Computed values

Task: estimate the PBE result for Heusler AlMnRh₂.
Answer: unit cell volume 220.3 Å³ and number of atoms in the cell 16

Task: estimate the PBEsol result for fcc iridium.
Answer: unit cell volume (4 atoms) 56.10 Å³

Q: What does OFR2 give for Cu₂MgSiSe₄ [I-42m]?
A: The unit cell volume (Z = 2) is 344.5 Å³.

Q: What does SevenNet-l3i5 (machine-learned potential) give for Ni₃Pd₃Pt₂ [Pmmm]?
A: The unit cell volume is 110.7 Å³, the number of formula units Z is 1 and the volume per atom is 13.84 Å³.

Task: estimate the PBE0 result for TaLu₃O₇ [C222₁].
Answer: unit cell volume (44 atoms) 565.0 Å³

Q: What does PBE give for SnHgSeTe [P4/mmm]?
A: The unit cell volume is 113.6 Å³, the number of atoms in the cell is 4 and the volume per atom is 28.40 Å³.

Task: estimate the PBE result for Ni6Fe3Se4S4 [R3m].
Answer: unit cell volume (hexagonal axes) 798.7 Å³ and number of atoms in the cell 51

Q: What does r2SCAN give for CuAgGeSe₃ [Cc]?
A: The unit cell volume is 564.0 Å³ and the number of atoms in the cell is 24.